Computed values

According to PBEsol, BaCa2Al (space group Cmcm) has a θD^el of 190.3 K. At the HSE06 level, SrSc2S4 (space group Pnma) shows a computed min. direct gap of 2.29 eV. According to r2SCAN, Nb3Al3N (space group Fd-3m) has a shear elastic modulus of 130 GPa, a modulus of elasticity of 320 GPa, a Poisson's ratio ν of 0.23, a density ρ of 6.19 g/cm3, a bulk modulus −V(∂P/∂V) of 196 GPa and a universal anisotropic index of 0.04. At the r2SCAN + spin-orbit coupling level, NaAcTiO4 (space group P4/nmm) shows a VB spin splitting of 0.00 meV, a linear-in-k valence-band spin-splitting parameter of 0.00 eV Å, a spin-splitting energy ΔE (CB) of 0.00 meV and a linear spin-splitting coefficient of the conduction band of 0.00 eV Å. At the r2SCAN level, Ti5Ga2Ge (space group I4/mcm) shows a magnetic moment per atom of 0.53 μ_B/atom. According to r2SCAN, LaAs2P (space group Pm) has a R at λ = 450 nm of 42 %, a R at λ = 550 nm of 43 %, a R at λ = 633 nm of 42 % and a R at λ = 650 nm of 41 %. According to r2SCAN+rVV10, AgCu2NbSe4 (space group P-42m) (at 300 kelvin) has an upper cut-off frequency enclosing 50% of the integrated spectral thermal conductivity κ(ω) for 100 nm grains of 34 cm-1 and an upper cut-off frequency enclosing 90% of the integrated spectral thermal conductivity κ(ω) for 100 nm grains of 69 cm-1. At the r2SCAN level, half-Heusler TaRuSb shows a dominant Raman mode frequency of 162 cm-1, a percentage share of the strongest Raman line in the spectrum's area of 87, a scattering efficiency of the strongest Raman line of 6500 ×10⁻⁹ per cm per sr, a total Raman efficiency S_tot of 7500 ×10⁻⁹ per cm per sr and an average high-frequency dielectric constant ε∞ of 17.63. At the r2SCAN+rVV10 level, PtRhSe4 (space group C2/m) shows a number of electrons in occupied 5d states per Pt atom of 8.4, a centroid of the occupied Pt 5d PDOS (EF = 0) of -3.99 eV, a number of electrons in occupied 4d states per Rh atom of 8.0, a centroid of the occupied Rh 4d PDOS (EF = 0) of -2.54 eV, a number of electrons in occupied 4p states per Se atom of 4.2 and a centroid of the occupied Se 4p PDOS (EF = 0) of -3.47 eV. According to PBEsol, Zn2PN3 (space group Cmc21) (+2% biaxial strain in the (010) plane, other dimensions held) has a static dielectric constant of 11.8. According to r2SCAN, Sr2PtZn3Al4 (space group P-4m2) has an ε2 at 0.5 eV excluding the intraband (Drude) term of 85, an ε2 at 0.75 eV excluding the intraband (Drude) term of 40, an ε2 at 1 eV excluding the intraband (Drude) term of 24, an ε2 at 1.25 eV excluding the intraband (Drude) term of 16, an ε2 at 1.5 eV excluding the intraband (Drude) term of 18 and an ε2 at 2 eV excluding the intraband (Drude) term of 16. At the r2SCAN with HSE06 band edges level, Ge_P in cobalt diphosphide (space group P2_1/c) (Wyck. 4e, frac. coords 0.34 0.63 0.13, defect's lowest-energy growth limit) shows a formation energy E_f of the defect with charge 0 for a Fermi level at the top of the valence band of 1.09 eV and a formation energy E_f of the defect with charge -1 for a Fermi level at the top of the valence band of 1.10 eV. According to r2SCAN, Al2Si2SO5 (space group Cm) has a formation enthalpy of -2.53 eV per atom. At the HSE06 level, Bi3FeO7 (space group P2_1) shows a largest magnitude of the magnetisation integrated over one Fe-centred atomic sphere of 3.95 μB and a largest magnitude of the magnetisation integrated over one O-centred atomic sphere of 0.16 μB. According to HSE06, bismuth tungstate (space group Aea2) has a magnetic moment per atom of 0.00 μ_B/atom. At the r2SCAN level, OsS2 (space group Pnnm) shows a density ρ of 9.06 g/cm3, a decomposition energy (negative if stable) of 27 meV per atom and an E_coh of 5.15 eV per atom. In experiments on OsS2 (Pa-3), the cohesive energy is 5.19 eV per atom. In experiments on OsS2 (erlichmanite, pyrite type, Pa-3), the density is 9.52 g/cm³. According to r2SCAN, YRuO3 (space group Pnma) has a formation energy relative to the convex hull of 76 meV per atom, an E_coh of 6.23 eV per atom and a density ρ of 6.91 g/cm3. At the WC level, BaLaPt2Bi2 (space group P-3m1) shows a DOS within ~0.2 eV of EF of 0.470 states/eV per atom. According to r2SCAN+rVV10 with HSE06 band edges, CeO2 (110) [Fm-3m] on Mg2Sn (110) [Fm-3m] has a VBO (CeO2 relative to Mg2Sn) of -2.90 eV and a CBO (CeO2 relative to Mg2Sn) of 0.54 eV. At the r2SCAN level, AgGeIrO6 (space group C2/c) shows an average QTAIM charge of Ag of 1.15 e, an average QTAIM charge of Ge of 2.51 e, an average QTAIM charge of Ir of 2.26 e and an average QTAIM charge of O of -0.99 e. According to r2SCAN, Sr2Ca2P2O (space group I4/mmm) (at 300 kelvin) has an intragrain lattice thermal conductivity along a for a grain size of 100 nm of 3.0 W/(m K), a single-grain lattice thermal conductivity κl (b axis, 100 nm grain) of 3.0 W/(m K) and a c-axis κph within one 100 nm crystallite of 2.1 W/(m K). According to r2SCAN+rVV10, Sn4SbAsTe2 (space group P2/m) has an average QTAIM charge of Sn of 0.60 e, an average QTAIM charge of Sb of -0.45 e, an average QTAIM charge of As of -0.79 e and an average QTAIM charge of Te of -0.58 e. According to r2SCAN+U, BaCaTiF7 (space group P21/c) (remark: the magnetic order is undecided) has a magnetic moment per atom of 0.10 μ_B/atom. At the HSE06 + spin-orbit coupling level, n-type carriers in silicon-III shows a Seebeck coefficient at 600 K and a carrier concentration of 1e+18 cm⁻³ of 4 μV/K, a Seebeck coefficient at 600 K and a carrier concentration of 1e+19 cm⁻³ of -18 μV/K, a Seebeck coefficient at 600 K and a carrier concentration of 1e+20 cm⁻³ of -80 μV/K and a Seebeck coefficient at 600 K and a carrier concentration of 1e+21 cm⁻³ of -113 μV/K. According to r2SCAN+U, a (111) slab of SrW2O6 (space group C2/m) (2 O termination above W) has an on-site magnetic moment μ of the outermost W atoms of 0.35 μB. According to r2SCAN+rVV10, CsSmCdTe3 (space group Cmcm) (at 300 K) has an upper cut-off frequency enclosing 50% of the integrated spectral thermal conductivity κ(ω) for 100 nm grains of 33 cm-1 and an upper cut-off frequency enclosing 90% of the integrated spectral thermal conductivity κ(ω) for 100 nm grains of 87 cm-1. According to r2SCAN, Al5O6(AsO4) (space group P2/m) has a magnetic moment per atom of 0.00 μ_B/atom. According to r2SCAN with HSE06 band edges, Te_Mo in Zn2MoO4(TeO3) (space group P2_1) (under the most favorable growth conditions for the defect) (remark: further charges may be stable) has a defect formation energy E^f for a mid-gap Fermi level of 1.17 eV. According to r2SCAN+rVV10 with HSE06 band edges, Se_Si in silicon diselenide (space group I-42d) has a (2-/-) level relative to the valence band maximum of 2.40 eV and a (2-/-) level's depth below the conduction band minimum of 0.87 eV. According to r2SCAN, MgCo2O4 (space group Imma) has a density ρ of 5.06 g/cm3, a decomposition energy (negative if stable) of 98 meV per atom and an E_coh of 4.96 eV per atom. According to r2SCAN shifted to the HSE06 gap, Bi3MnS6 (space group P2_1/m) has a refractive index at 589 nm nearly normal to the bc plane of 3.48, a principal index of refraction at λ = 589 nm with vibration direction 4° from c of 3.69 and a n (E ∥ b, λ = 589 nm) of 4.07. According to PBEsol, ThCdNAs (space group R-3m) ([11-20] axis strained uniaxially by +0.75%) (remark: without LO-TO splitting) has a highest optical phonon frequency at Γ of 526 cm-1.